First-principles data

Q: What does r2SCAN shifted to the HSE06 gap give for Ca₄Al₆O₁₂S [I4̄3m, cubic]?
A: The static refractive index n(0) is 1.63, the optical dielectric constant is 2.66, the RI at 589 nm is 1.65, the Abbe number Vd is 39, the optical absorption edge at 1 μm⁻¹ (direct transitions only) is 4.99 eV and the calculated energy difference ΔE (absorption onset minus band gap) is 0.04 eV.

Q: What does rMS-RPBEl give for Co₂Si [P6̄2m, hexagonal]?
A: The formation energy per atom is -0.35 eV/atom.
When Co2Si (Co2Si type, orthorhombic, Pnma) is measured, the formation enthalpy is -27.6 kcal/mol.

Q: What does r2SCAN with HSE06 band edges give for a Ti₂AlC/diamond (001) stack (remark: this method failed its lab check)?
A: The n-type Schottky barrier is 3.88 eV and the p-type Schottky barrier is 1.42 eV.

Q: What does HSE06+D3 give for a two-dimensional structure of CdBr₂ [P6₃mc, hexagonal] (1-layer)?
A: The cleavage energy is 0.14 J m-2.

Q: What does r2SCAN with HSE06 band edges give for HfSr on amorphous Al2O3 (remark: a learned potential made the glass; doubtful)?
A: The p-type Schottky barrier is 5.097 eV.

Q: What does r2SCAN+rVV10 give for a neutral V(Ta) center (site 1 of 2) in a sheet of Ta₂W₂MoS₁₀ (simulation box of 30 atoms)?
A: The work function is 5.90 eV.

Task: estimate the HSE06 result for Mo₃Cr [Immm, orthorhombic] (+2% (001) biaxial strain).
Answer: DOS within ~0.2 eV of EF 0.454 states/eV per atom, avg. Fermi velocity vF 7.554 10⁵ m/s, total energy per atom referenced to zero strain 16.89 meV atom⁻¹ and average of the two in-plane principal stresses (tension taken as positive) 9.139 GPa

Task: estimate the LDA result for a two-dimensional structure of Mn₂Ga₂Se₅ (two monolayers in the same orientation, selenium above gallium).
Answer: calculated E_gap 0.00 eV

Task: estimate the PBEsol result for AlSbO₄ [Cmcm, orthorhombic] (remark: without LO-TO splitting).
Answer: ω_max(Γ) 816 cm^-1

Task: estimate the r2SCAN+rVV10 result for C₁₀H₈BiCl₃N₂ [P1̄, triclinic].
Answer: second-order elastic constant C44 4.0 GPa, second-order elastic constant C55 2.4 GPa, second-order elastic constant C66 41.8 GPa, second-order elastic constant C14 0.9 GPa, second-order elastic constant C15 -0.2 GPa and second-order elastic constant C16 31.9 GPa

Task: estimate the r2SCAN with HSE06 band edges result for a V(O) center in La₄SiO₈ [Pnma, orthorhombic] (position 8d, fractional coordinates 0.0, 0.51, 0.26, growth limit with the lowest E_form for this defect).
Answer: defect formation energy of the +2 charge state for EF at the valence band edge -6.61 eV, defect formation energy of the +1 charge state for EF at the valence band edge -2.80 eV, defect formation energy of the 0 charge state for EF at the valence band edge 1.88 eV, defect formation energy of the -1 charge state for EF at the valence band edge 6.73 eV and defect formation energy of the -2 charge state for EF at the valence band edge 12.14 eV

Task: estimate the PBEsol result for Zr₂Pt₂GaBi [I4̄2d, tetragonal].
Answer: lowest Γ-point phonon frequency excluding acoustic modes (imaginary reported as negative) 81.92 cm^-1

Q: What does r²SCAN give for ZnZr₄N₂S [P6̄m2, hexagonal]?
A: The real part of the dielectric function at 633 nm is -4.9 and the imaginary part of the dielectric function at 633 nm is 17.

Task: estimate the r2SCAN+rVV10 result for C₈H₂CrN₂O₅ [C2/c, monoclinic].
Answer: 2p-projected electron count per N site in the occupied bands 3.3, normalized first moment of the occupied N 2p projected density of states about the VBM -5.14 eV, 1s-projected electron count per H site in the occupied bands 0.6 and normalized first moment of the occupied H 1s projected density of states about the VBM -6.51 eV

Q: What does r2SCAN+rVV10 with HSE06 band edges give for a Cl(O) center in C₉H₆CrO₃ [P2₁/m, monoclinic] (4f position, fractional coordinates 0.43, 0.06, 0.28)?
A: The (+1/0) charge transition level above the VBM is 1.62 eV, the (+1/0) charge transition level below the CBM is 2.55 eV, the (0/-1) charge transition level above the VBM is 3.42 eV and the (0/-1) charge transition level below the CBM is 0.75 eV.

Q: What does r²SCAN give for the (111) face of In₂Ru₂O₇ [Fd3̄m, cubic] (remark: may be polar)?
A: The specific surface energy is 1.27 J m-2.